NaNbI$_{2}$Cl$_{6}$ (#2) by optB86b-vdW → unit cell volume (Z = 1) 296.2 Å³
Zr$_{3}$NbRh$_{2}$ (#123) by r2SCAN → cell volume V (Z = 1) 110.9 Å³, volume per atom 18.49 Å³
ordered In$_{0.5}$Ga$_{0.5}$P$_{0.5}$Sb$_{0.5}$ (#25) by LDA → unit cell volume 104.2 Å³, number of atoms in the cell 4, volume per atom 26.06 Å³
Ba$_{3}$Mg$_{3}$In$_{2}$Ga (#189) by HSE03 → volume of the unit cell (Z = 1) 296.9 Å³
LiBiIn$_{4}$Al$_{4}$F$_{30}$ (#2) by r2SCAN+rVV10 → unit cell volume (Z = 1) 482.4 Å³
C$_{16}$H$_{6}$Cl$_{2}$N$_{4}$ (#14) by r2SCAN+D4 → unit cell volume (Z = 2) 630.5 Å³
Sr$_{2}$Pt$_{2}$Cu (#71) by r2SCAN → unit-cell volume 227.1 Å³, number of atoms in the cell 10
Pt$_{15}$Zn$_{4}$Sb (#123) by r2SCAN → unit cell volume 302.6 Å³, number of formula units Z 1
Hg$_{3}$S$_{2}$Se (#31) by r2SCAN → volume of the conventional unit cell 325.9 Å³, number of formula units Z 2, volume per atom 27.16 Å³
MnRu$_{2}$In$_{3}$ (#123) by LDA → volume of the conventional unit cell (Z = 1) 94.51 Å³
ordered Cd$_{0.625}$Hg$_{0.125}$Zn$_{0.25}$Se (#156) by r2SCAN → cell volume V 438.2 Å³, number of atoms in the cell 16, volume per atom 27.39 Å³
NaInS2 (I-42d) by r2SCAN → unit-cell volume 424.1 Å³, number of formula units Z 4, volume per atom 26.51 Å³
GeI$_{2}$Br (#12) by r2SCAN+rVV10 → volume of the conventional unit cell 639.4 Å³, number of atoms in the cell 16, volume per atom 39.96 Å³
Ga$_{2}$AlN$_{3}$ (#44) by HSE06 → cell volume V 132.5 Å³, number of atoms in the cell 12
VIr$_{7}$ (#225) by GFN1-xTB (tight binding) → volume of the unit cell (Z = 4) 445.4 Å³
AlNb$_{2}$Ru$_{3}$ (#123) by r2SCAN → unit cell volume (6 atoms) 89.79 Å³
As$_{2}$SSeBrCl (#6) by PBE+D3(BJ) → unit cell volume (12 atoms) 284.2 Å³, volume per atom 23.68 Å³
Ba$_{2}$Ni$_{2}$Ge$_{2}$N (#12) by r2SCAN → conventional cell volume 302.3 Å³, number of formula units Z 2
BaSrMgS$_{2}$I$_{2}$ (#65) by PBEsol → conventional cell volume (Z = 4) 829.8 Å³, volume per atom 29.63 Å³
Sc$_{6}$Ru$_{7}$Al$_{16}$ (#225) by r2SCAN → unit cell volume 1868 Å³, number of atoms in the cell 116
Hf6PtAl2 (P-62m) by OFR2 → cell volume 177.3 Å³, number of formula units Z 1
Y2MgAg (P4/mmm) by r2SCAN → cell volume 101.8 Å³, number of atoms in the cell 4
sodium disulfide (#58) by r2SCAN → unit cell volume 189.4 Å³, number of formula units Z 2, volume per atom 23.67 Å³
TaNbCo$_{6}$ (#187) by PET-OMat-S (machine-learned potential) → unit-cell volume 96.30 Å³, number of formula units Z 1